First-principles data

Bi1 Li2 O6 Ta1 (R3, rhombohedral) by SevenNet-l3i5+D3(BJ) (machine-learned potential) -> softest optical mode frequency at q = 0 (negative if unstable) 146.1 cm⁻¹
MgTi4N5 (I4/m) by r²SCAN -> shear modulus of elasticity 204 GPa, modulus of elasticity in tension 490 GPa
KLaSi2O6 (Fm-3m) by LC-ωPBE -> calculated bandgap 10.8 eV
As1 Ba1 Bi1 Sb1 (Cm, monoclinic) by PBEsol -> volume per atom 32 Å^3/atom
Al3 Mg2 Pd4 (C2/m, monoclinic) by r²SCAN -> real part of the dielectric function at 633 nm -10, Im(ε) at 633 nm 7.8
Ba1 Ge1 Zn1 (P6_3/mmc, hexagonal) by r²SCAN -> electronic density of states at the Fermi level N(EF) 0.17 per eV per atom
Mo6 O24 Zn7 (P-1, triclinic) by r2SCAN+U -> effective hole mass along a direction 6 degrees from the crystallographic b axis 7.3 mₑ, hole effective mass at 17° from the a axis 22 mₑ
Y2Ru2O7 (Fd-3m), (211) surface by r²SCAN (remark: may be polar) -> E_surf 1.8 J/m²
C17H16ClNO2 (P-1, triclinic) by r2SCAN+rVV10 -> formation enthalpy -0.1 eV/atom
Cs3 F7 Pb2 (I4/mmm, tetragonal) by HSE06 -> calculated minimum direct band gap 4.22 eV, calculated band gap with SOC 3.30 eV, calculated lowest direct energy gap with spin–orbit effects 3.30 eV
a-Hf₀.₆₃Ta₀.₁₉Y₀.₁₂Si₀.₀₆O₂.₀₃₅ by r2SCAN+rVV10 (remark: a learned potential made the glass) -> electronic dielectric constant εel 4.23, zero-frequency dielectric constant 18.7
Ge1 V6 W5 (Immm, orthorhombic) by r²SCAN -> average QTAIM atomic volume of V 10.2 Å^3, average QTAIM atomic volume of W 18.7 Å^3, average QTAIM atomic volume of Ge 17.4 Å^3
Ag1 In5 Rh4 (R-3m, rhombohedral) by r2SCAN, with independent particles -> imaginary part of the film's refractive index at 193 nm 1.98, n (film, λ = 193 nm) 1.94, layer thickness d (OD = 3, λ = 193 nm) 53 nm
Ga2 Ho1(10-10) surface (P6/mmm, hexagonal), top layer Ga, then Ho by r²SCAN -> scalar surface stress ½ Tr f (positive if tensile) 3.1 N/m
GeV2O6 (P-1) by r2SCAN+U shifted to the HSE06 gap -> n(0) 2.28, ε∞ 5.21, RI at 589 nm 2.43, long-wavelength birefringence 0.500, 589 nm birefringence 0.655, direct absorption edge (α = 1 μm⁻¹) 2.57 eV
Al1 Au2 Mg1 Sc2 Zn2 (P-4m2, tetragonal) by r²SCAN -> Vzz(Mg) -0.12 ×10²¹ V/m², ηQ(Mg) 0.00, magnitude of CQ(Mg) 0.588 MHz, highest Mg NQR frequency 0.176 MHz, Vzz(Zn) 0.04 ×10²¹ V/m²